[DFT (r2SCAN)] La2IrGe2 [I41/amd]: net moment = 0.00 μB/atom
[DFT (PBEsol)] Fe3Pd3Mn2 [Pmmm], +0.8% biaxial strain in the (001) plane (remark: not the ground state): net moment = 2.07 μB/atom